A (001) slab of Al2 Os1 Pd1 [P4/mmm] was studied in r²SCAN, where its work function equals 3.8 eV.
A Hf substitutional on Lu in H6 Lu1 Na1 Ru1 [F-43m] (site fraction 1/4) was studied in TASK (remark: doubtful: the moment doesn't fit the electron count, so bands are partly filled on this k-mesh), where its total magnetic moment per cell equals 0.556 μB and its highest spin moment of any atom equals 0.080 μB.
Within HSE, Ba2 K1 O5 Pa1 [Immm] is found to have a calculated smallest valence-to-conduction band separation at the same k-point of 4.65 eV, a calculated Eg (with SOC) of 4.03 eV and a calculated Eg^dir (with SOC) of 4.33 eV.
Electrons in Sn(SCN)F [Pnma] was studied in r2SCAN + spin-orbit coupling, where its maximum PF/τ at 300 K equals 20 ×10¹⁰ W/(m K² s), its maximum PF/τ at 600 K equals 35 ×10¹⁰ W/(m K² s) and its maximum PF/τ at 900 K equals 49 ×10¹⁰ W/(m K² s).